Computed values

compound & space group & theory & remark & result \\
\hline
Ti2GeAs3 & P-4m2 & HSE & - & cell volume 98.54 Å³; number of formula units Z 1 \\
HS & F-43m & rev-vdW-DF2 & - & cell volume 84.99 Å³; number of atoms in the cell 8; volume per atom 10.62 Å³ \\
AlB5N3As3 & Cm & GFN1-xTB (tight binding) & - & cell volume 249.3 Å³; number of atoms in the cell 24; volume per atom 10.39 Å³ \\
ZnCoAuHf & F-43m & PET-OMat-S (machine-learned potential) & not the ground state & cell volume (16 atoms) 256.1 Å³ \\
BiInSb2O8 & I-4 & HSE & - & cell volume (24 atoms) 303.1 Å³ \\
Ga5AlN6 & P31m & PET-OMat-S+D3(BJ) (machine-learned potential) & - & cell volume 135.8 Å³; number of formula units Z 1 \\
tetragonal tungsten trioxide & P4/nmm & GGA-PBE & - & cell volume (Z = 2) 114.7 Å³; volume per atom 14.34 Å³ \\
AgTl2ICl2 & Cmmm & r²SCAN & - & cell volume (12 atoms) 363.0 Å³; volume per atom 30.25 Å³ \\
HfSi & Cmmm & DFT-LDA & - & cell volume 66.51 Å³; number of formula units Z 2 \\
lithium phosphide & P63/mmc & HSE06+D3 & - & cell volume (8 atoms) 105.2 Å³ \\
Cu3AsTe4 & I-42m & r²SCAN & - & cell volume 423.7 Å³; number of atoms in the cell 16 \\
2H-tantalum disulfide & P63/mmc & PBE+D3(BJ) & - & cell volume 110.7 Å³; number of formula units Z 2; volume per atom 18.45 Å³ \\